{"formula": "NaAc3Se4", "sg": "Cmmm", "case": "spin-orbit: if heavy", "xc": "the Boltzmann equation for a metal (on r2SCAN's electron-phonon coupling, with PBEsol's spin-orbit correction)", "phonon-limited electrical resistivity at 300 K [μΩ·cm]": 58.46, "electrical resistivity due to phonon scattering at 300 K in the direction of highest conductivity (r²SCAN plus any spin-orbit coupling correction) [μΩ·cm]": 52.01, "ratio of worst-direction to best-direction resistivity in r2SCAN, after any SOC correction": 1.36, "electronic mean free path ℓ at T = 300 K from r²SCAN, with any spin–orbit coupling correction included [nm]": 5.2, "r2SCAN Drude scattering time τ of electrons at 300 K, including any SOC correction [fs]": 7.5, "ρ(300 K) for 8 nm × 8 nm wire (r2SCAN, SOC-corrected where applicable) [μΩ·cm]": 80.9}